[BEEF-vdW] CuLuGe (space group P6_3mc, hexagonal): volume of the conventional unit cell (6 atoms) = 109.9 Å³, volume per atom = 18.31 Å³
[PBE] MoCr4N5 (space group R-3m, rhombohedral): volume of the conventional unit cell (hexagonal axes, Z = 3) = 276.6 Å³
[r2SCAN+rVV10] SnCuTe2 (space group P2/m, monoclinic): volume of the conventional unit cell (8 atoms) = 225.4 Å³
[r2SCAN+D3(BJ)] CuAuAg2 (space group P4/mmm, tetragonal): volume of the conventional unit cell = 62.14 Å³, number of formula units Z = 1
[r²SCAN] Hf2Cu2In2Se5S (space group Pm, monoclinic): volume of the conventional unit cell = 288.2 Å³, number of formula units Z = 1, volume per atom = 24.01 Å³
[r²SCAN] NiMg6O8 (space group Fm-3m, cubic): volume of the conventional unit cell (60 atoms) = 577.8 Å³
[r2SCAN+rVV10] CuCoTe2 (space group P-3m1): volume of the conventional unit cell = 76.04 Å³, number of formula units Z = 1, volume per atom = 19.01 Å³
[PBE] WHfO5 (space group Cmcm, orthorhombic): volume of the conventional unit cell (28 atoms) = 556.4 Å³
[PBE] Cd4Hg2Se5S (space group P3m1): volume of the conventional unit cell = 354.2 Å³, number of formula units Z = 1, volume per atom = 29.51 Å³
[PBEsol] Ni3Y (space group Pm-3m, cubic): volume of the conventional unit cell (4 atoms) = 54.61 Å³
[PBE] Mo4Ti3 (space group C2/m, monoclinic): volume of the conventional unit cell = 222.9 Å³, number of atoms in the cell = 14
[PBEsol] La10N2O4Se7S (space group Cm, monoclinic): volume of the conventional unit cell (48 atoms) = 1092 Å³, volume per atom = 22.75 Å³